Calculated properties

crystal, space group, case, theory, formation energy per atom [eV/atom]
orthorhombic ScMg₂Pd₂Ga, Pmc2₁, -, r2SCAN, -0.66
tetragonal Ta₄FeRu₃, I4/mmm, -, r2SCAN, -0.31
KH2Br, Pmmn, -, r2SCAN+rVV10, -0.95
tetragonal LiYF₄, P4/nbm, -, r2SCAN, -4.04
Rb2GeSbS4I, P21, -, r2SCAN+rVV10, -0.91
MnNi7Bi2As2, I4/mmm, -, r2SCAN, -0.10
monoclinic SnPbBiSbO₄Cl₂, Cm, 2:2 superlattice, LAK, -1.55
trigonal Pb₃Nb₂SnO₉, P-3m1, -, r2SCAN+rVV10, -2.00